{"formula": "Ta3 W5", "sg": "Im-3m", "xc": "r2SCAN", "formation energy relative to the convex hull [meV/atom]": 17, "cohesive energy (E_coh) [eV per atom]": 8.06, "electronic DOS g(E_F) [per eV per atom]": 0.45, "bare Sommerfeld coefficient [mJ/(mol K²)]": 8.56, "density [g/cm^3]": 18.36, "DFT+SOC formation energy [eV per atom]": -0.100}
{"formula": "Au4 Ba5 Sr2", "sg": "C2/m", "xc": "r2SCAN", "formation energy relative to the convex hull [meV/atom]": 28, "cohesive energy (E_coh) [eV per atom]": 3.09, "electronic DOS g(E_F) [per eV per atom]": 0.72, "bare Sommerfeld coefficient [mJ/(mol K²)]": 18.7, "density [g/cm^3]": 6.27, "DFT+SOC formation energy [eV per atom]": -0.591}
{"formula": "TiNbWAl", "sg": "P4mm", "case": "(110) surface, 4.6 Å film", "xc": "PBEsol+DMFT", "Sommerfeld coefficient γ [mJ/(mol K²)]": 10.880}
{"formula": "Au1 In1 Pt2", "sg": "P4/mmm", "xc": "r2SCAN", "formation energy relative to the convex hull [meV/atom]": 11, "cohesive energy (E_coh) [eV per atom]": 4.67, "electronic DOS g(E_F) [per eV per atom]": 0.20, "bare Sommerfeld coefficient [mJ/(mol K²)]": 1.88, "density [g/cm^3]": 17.39, "DFT+SOC formation energy [eV per atom]": -0.354}
{"formula": "Rh2 S5 Zr1", "sg": "Cmcm", "xc": "PET-MAD, harmonic, on a structure that the potential relaxed and DFT didn't", "first phononic band gap edge ratio from a machine-learned interatomic potential (upper/lower, 1 when there is no gap)": 1.03, "ZPE (MLIP) [meV/atom]": 42.1, "vibrational entropy at 298 K from a machine-learning potential [J/(mol K)]": 213.6}
{"formula": "Fe1 Sc2 Sn6", "sg": "Cmmm", "xc": "r2SCAN", "formation energy relative to the convex hull [meV/atom]": 68, "cohesive energy (E_coh) [eV per atom]": 3.84, "electronic DOS g(E_F) [per eV per atom]": 0.35, "bare Sommerfeld coefficient [mJ/(mol K²)]": 7.47, "density [g/cm^3]": 6.90, "DFT+SOC formation energy [eV per atom]": -0.247}
{"formula": "Mg3Cd2O5", "sg": "P21/m", "xc": "PET-MAD, harmonic, at constant volume, on a structure that the potential relaxed and DFT didn't", "harmonic phonon heat capacity at 298 K calculated with a machine-learned potential [J/(mol K)]": 199}
{"formula": "ethylenediammonium tetrachlorocadmate (C2H10CdCl4N2)", "sg": "P2₁/c", "xc": "r2SCAN+rVV10", "constant-volume heat capacity (Cv, 50 K) [J/(mol K)]": 72, "constant-volume heat capacity (Cv, 100 K) [J/(mol K)]": 137, "constant-volume heat capacity (Cv, 200 K) [J/(mol K)]": 188, "constant-volume heat capacity (Cv, 298 K) [J/(mol K)]": 217, "constant-volume heat capacity (Cv, 600 K) [J/(mol K)]": 296, "constant-volume heat capacity (Cv, 1000 K) [J/(mol K)]": 365}